Sn2NP in R-3m by rev-vdW-DF2 -> volume of the conventional unit cell (hexagonal axes, Z = 3) 223.6 Å³
SiGeC2 in P-4m2 by r²SCAN -> conventional cell volume 44.40 Å³, number of formula units Z 1, volume per atom 11.10 Å³